First-principles data

BiAuOSe (space group P2_1, No. 4) / r2SCAN meta-GGA / stiffness matrix element C44: 3.0 GPa / stiffness matrix element C55: 6.2 GPa / stiffness matrix element C66: 27.7 GPa / stiffness matrix element C15: 5.3 GPa / stiffness matrix element C25: 1.5 GPa / stiffness matrix element C35: 10.6 GPa
Ca2GeO4 (space group P21/c) / r2SCAN meta-GGA / stiffness matrix element C44: 44.4 GPa / stiffness matrix element C55: 30.8 GPa / stiffness matrix element C66: 44.2 GPa / stiffness matrix element C15: 7.2 GPa / stiffness matrix element C25: -1.6 GPa / stiffness matrix element C35: 20.5 GPa
Pd8AlSi2 (space group C2/m, No. 12) / r2SCAN meta-GGA / stiffness matrix element C46: 0.6 GPa
Hg2ZnTe3 (space group Cc, No. 9) / r²SCAN+rVV10 / stiffness matrix element C44: 14.4 GPa / stiffness matrix element C55: 14.2 GPa / stiffness matrix element C66: 19.1 GPa / stiffness matrix element C15: 6.6 GPa / stiffness matrix element C25: -6.5 GPa / stiffness matrix element C35: 0.2 GPa
YMgPd5As2 (space group P4/mmm, No. 123) / r2SCAN meta-GGA / stiffness matrix element C11: 190 GPa / stiffness matrix element C12: 66.7 GPa / stiffness matrix element C13: 122 GPa / stiffness matrix element C33: 174 GPa / stiffness matrix element C44: 35.0 GPa / stiffness matrix element C66: 33.1 GPa
Mo3Mn3B4 (space group Amm2, No. 38) / r2SCAN meta-GGA / stiffness matrix element C44: 168 GPa / stiffness matrix element C55: 209 GPa / stiffness matrix element C66: 236 GPa
Ti4CoPd (space group P4/mmm, No. 123) / r2SCAN meta-GGA / stiffness matrix element C11: 243 GPa / stiffness matrix element C12: 78.3 GPa / stiffness matrix element C13: 124 GPa / stiffness matrix element C33: 182 GPa / stiffness matrix element C44: 88.7 GPa / stiffness matrix element C66: 70.4 GPa
CuMgP2O7 (space group C2, No. 5) / r2SCAN meta-GGA / stiffness matrix element C11: 176 GPa / stiffness matrix element C12: 52.7 GPa / stiffness matrix element C13: 81.9 GPa / stiffness matrix element C22: 253 GPa / stiffness matrix element C23: 123 GPa / stiffness matrix element C33: 233 GPa
SnICl (space group Pnma, No. 62) / r²SCAN+rVV10 / stiffness matrix element C11: 25.9 GPa / stiffness matrix element C12: 10.2 GPa / stiffness matrix element C13: 5.0 GPa / stiffness matrix element C22: 40.6 GPa / stiffness matrix element C23: 16.3 GPa / stiffness matrix element C33: 25.3 GPa
CrMnSi2 (space group P2_1, No. 4) / r2SCAN meta-GGA / stiffness matrix element C46: 3.1 GPa
ScPdZnAl (space group F-43m, No. 216) / r2SCAN meta-GGA / stiffness matrix element C11: 145 GPa / stiffness matrix element C12: 106 GPa / stiffness matrix element C44: 64.3 GPa
Y6IrTe5 (space group C2/m, No. 12) / r²SCAN+rVV10 / stiffness matrix element C44: 40.5 GPa / stiffness matrix element C55: 38.2 GPa / stiffness matrix element C66: 32.6 GPa / stiffness matrix element C25: 9.8 GPa
ScTiCoRu (space group F-43m, No. 216) / r2SCAN meta-GGA / stiffness matrix element C11: 279 GPa / stiffness matrix element C12: 98.1 GPa / stiffness matrix element C44: 68.2 GPa
cobalt hydroxyphosphate (Co2(PO4)(OH)) (space group Pnnm, No. 58) / r²SCAN+U / stiffness matrix element C44: 39.0 GPa / stiffness matrix element C55: 29.7 GPa / stiffness matrix element C66: 56.9 GPa
CaAu5Al (space group I-4m2) / r2SCAN meta-GGA (remark: elastically unstable) / stiffness matrix element C11: 70.7 GPa / stiffness matrix element C12: 170 GPa / stiffness matrix element C13: 87.2 GPa / stiffness matrix element C33: 200 GPa / stiffness matrix element C44: 12.1 GPa / stiffness matrix element C66: 28.9 GPa
BaCdS2 (space group Pnma, No. 62) / r²SCAN+rVV10 / stiffness matrix element C44: 30.6 GPa / stiffness matrix element C55: 13.3 GPa / stiffness matrix element C66: 27.4 GPa
Ti5GeSb2 (space group I4/mcm) / r2SCAN meta-GGA / stiffness matrix element C11: 248 GPa / stiffness matrix element C12: 95.5 GPa / stiffness matrix element C13: 68.3 GPa / stiffness matrix element C33: 215 GPa / stiffness matrix element C44: 55.8 GPa / stiffness matrix element C66: 88.7 GPa
BiFeO4 (space group Cmmm) / r²SCAN+U / stiffness matrix element C11: 403 GPa / stiffness matrix element C12: 17.7 GPa / stiffness matrix element C13: 110 GPa / stiffness matrix element C22: 302 GPa / stiffness matrix element C23: 154 GPa / stiffness matrix element C33: 355 GPa
LaCoF7 (space group P2_1/c, No. 14) / r²SCAN+U / stiffness matrix element C11: 102 GPa / stiffness matrix element C12: 29.9 GPa / stiffness matrix element C13: 47.4 GPa / stiffness matrix element C22: 40.6 GPa / stiffness matrix element C23: 31.6 GPa / stiffness matrix element C33: 81.4 GPa
Ag3IrF7 (space group Cm, No. 8) / r2SCAN meta-GGA / stiffness matrix element C44: 15.5 GPa / stiffness matrix element C55: 16.1 GPa / stiffness matrix element C66: 13.4 GPa / stiffness matrix element C15: 3.5 GPa / stiffness matrix element C25: -4.1 GPa / stiffness matrix element C35: -2.6 GPa
Y6Mg5Sb (space group Cmmm, No. 65) / r2SCAN meta-GGA / stiffness matrix element C44: 46.3 GPa / stiffness matrix element C55: 49.0 GPa / stiffness matrix element C66: 12.7 GPa
Nb3PtC (space group Cmcm) / r2SCAN meta-GGA / stiffness matrix element C11: 308 GPa / stiffness matrix element C12: 195 GPa / stiffness matrix element C13: 184 GPa / stiffness matrix element C22: 313 GPa / stiffness matrix element C23: 162 GPa / stiffness matrix element C33: 411 GPa
C10H19NO6 (space group P1, No. 1) / r²SCAN+rVV10 / stiffness matrix element C44: 10.5 GPa / stiffness matrix element C55: 8.1 GPa / stiffness matrix element C66: 8.2 GPa / stiffness matrix element C14: 4.8 GPa / stiffness matrix element C15: 0.7 GPa / stiffness matrix element C16: 2.7 GPa
Ga2Sn (space group I4/mmm, No. 139) / r2SCAN meta-GGA (remark: elastically unstable) / stiffness matrix element C11: 66.6 GPa / stiffness matrix element C12: 56.2 GPa / stiffness matrix element C13: 43.3 GPa / stiffness matrix element C33: 69.2 GPa / stiffness matrix element C44: 9.2 GPa / stiffness matrix element C66: -3.2 GPa
vanadium dioxide(M2) / r²SCAN+U / stiffness matrix element C46: -0.5 GPa
cadmium selenate (CdSeO4) (space group Pmn2_1, No. 31) / r2SCAN meta-GGA / stiffness matrix element C44: 37.2 GPa / stiffness matrix element C55: 20.7 GPa / stiffness matrix element C66: 19.7 GPa
Sc6Co2In (space group Immm, No. 71) / r2SCAN meta-GGA / stiffness matrix element C44: 35.9 GPa / stiffness matrix element C55: 47.8 GPa / stiffness matrix element C66: 45.1 GPa
Sc5Ru2 (space group C2/c) / r2SCAN meta-GGA / stiffness matrix element C11: 120 GPa / stiffness matrix element C12: 55.6 GPa / stiffness matrix element C13: 66.4 GPa / stiffness matrix element C22: 94.4 GPa / stiffness matrix element C23: 78.2 GPa / stiffness matrix element C33: 120 GPa
Sc3Pt3Al8 (space group C2/m) / r2SCAN meta-GGA / stiffness matrix element C11: 189 GPa / stiffness matrix element C12: 83.5 GPa / stiffness matrix element C13: 81.4 GPa / stiffness matrix element C22: 213 GPa / stiffness matrix element C23: 96.8 GPa / stiffness matrix element C33: 198 GPa
Mg3Zn8Sn (space group P3m1) / r2SCAN meta-GGA / stiffness matrix element C11: 111 GPa / stiffness matrix element C12: 55.7 GPa / stiffness matrix element C13: 53.8 GPa / stiffness matrix element C33: 103 GPa / stiffness matrix element C44: 18.1 GPa / stiffness matrix element C14: 0.8 GPa
CH8N3O3P (space group P21) / r²SCAN+rVV10 / stiffness matrix element C44: 14.9 GPa / stiffness matrix element C55: 3.3 GPa / stiffness matrix element C66: 11.0 GPa / stiffness matrix element C15: 1.3 GPa / stiffness matrix element C25: 0.4 GPa / stiffness matrix element C35: -1.9 GPa
Sb2O5 (space group Cmmm) / r2SCAN meta-GGA / stiffness matrix element C11: 305 GPa / stiffness matrix element C12: 165 GPa / stiffness matrix element C13: 17.4 GPa / stiffness matrix element C22: 375 GPa / stiffness matrix element C23: 15.8 GPa / stiffness matrix element C33: 662 GPa